| Compound | Symmetry | Functional | Result |
|---|---|---|---|
| Cr6MnFe | P4/mmm | r2SCAN meta-GGA | resistivity times mean free path along worst axis 32.8 ×10⁻¹⁶ Ω m²; spin polarisation of current -96 % |
| Y3NiGa3Ge2 | P-62m | r2SCAN meta-GGA | resistivity times mean free path along worst axis 21.2 ×10⁻¹⁶ Ω m² |
| AuBa3Sr | Cm, No. 8 | r2SCAN meta-GGA | resistivity times mean free path along worst axis 121 ×10⁻¹⁶ Ω m²; spin polarisation of current 6 % |
| AgGeTeS | Cm | r²SCAN+rVV10 | resistivity times mean free path along worst axis 552 ×10⁻¹⁶ Ω m² |
| Y6SiSe2S3 | C2/m | r2SCAN meta-GGA | resistivity times mean free path along worst axis 22.2 ×10⁻¹⁶ Ω m² |
| Au6InPt | Amm2, No. 38 | r2SCAN meta-GGA | resistivity times mean free path along worst axis 15.7 ×10⁻¹⁶ Ω m² |
| La2MnNi3P4 | P-4m2, No. 115 | r2SCAN meta-GGA | resistivity times mean free path along worst axis 46.7 ×10⁻¹⁶ Ω m² |
| AsCo2 | Amm2, No. 38 | r2SCAN meta-GGA | resistivity times mean free path along worst axis 74.0 ×10⁻¹⁶ Ω m² |
| GeLaPtZn2 | Imm2, No. 44 | r2SCAN meta-GGA | resistivity times mean free path along worst axis 16.4 ×10⁻¹⁶ Ω m² |
| AlLa4Mg3 | R-3m, No. 166 | r2SCAN meta-GGA | resistivity times mean free path along worst axis 26.3 ×10⁻¹⁶ Ω m² |
| AlLaSi2 | P-3m1, No. 164 | r2SCAN meta-GGA | resistivity times mean free path along worst axis 138 ×10⁻¹⁶ Ω m² |
| Cr6Ir5Rh | Immm, No. 71 | r2SCAN meta-GGA | resistivity times mean free path along worst axis 8.75 ×10⁻¹⁶ Ω m² |
| Cu3Sn4 | R-3m, No. 166 | r2SCAN meta-GGA | resistivity times mean free path along worst axis 11.7 ×10⁻¹⁶ Ω m² |
| CuS2Sc4 | Cmcm, No. 63 | r2SCAN meta-GGA | resistivity times mean free path along worst axis 47.8 ×10⁻¹⁶ Ω m² |
| LiFeP | P4/nmm | r2SCAN meta-GGA | resistivity times mean free path along worst axis 142 ×10⁻¹⁶ Ω m² |
| LaCo4Si4 | I4/m | r2SCAN meta-GGA | resistivity times mean free path along worst axis 36.9 ×10⁻¹⁶ Ω m² |
| Ag4Au5Sn | P4/mmm, No. 123 | r2SCAN meta-GGA | resistivity times mean free path along worst axis 12.7 ×10⁻¹⁶ Ω m² |
| In3La2Rh | Pmm2, No. 25 | r2SCAN meta-GGA | resistivity times mean free path along worst axis 37.1 ×10⁻¹⁶ Ω m² |
| InPd4Pt3 | C2/m, No. 12 | r2SCAN meta-GGA | resistivity times mean free path along worst axis 13.1 ×10⁻¹⁶ Ω m² |
| CoSc3Si3 | C2/m, No. 12 | r2SCAN meta-GGA | resistivity times mean free path along worst axis 73.8 ×10⁻¹⁶ Ω m² |
| AuGdZn2 | Cmcm, No. 63 | r2SCAN meta-GGA | resistivity times mean free path along worst axis 14.8 ×10⁻¹⁶ Ω m²; spin polarisation of current -3 % |
| AsBa2Pd2 | C2/m, No. 12 | r²SCAN+rVV10 | resistivity times mean free path along worst axis 180 ×10⁻¹⁶ Ω m² |
| Ca2Zn2Ge | C2/m | r2SCAN meta-GGA | resistivity times mean free path along worst axis 40.9 ×10⁻¹⁶ Ω m² |
| Ni4PdPt4 | I4/mmm, No. 139 | r2SCAN meta-GGA | resistivity times mean free path along worst axis 7.52 ×10⁻¹⁶ Ω m²; spin polarisation of current 35 % |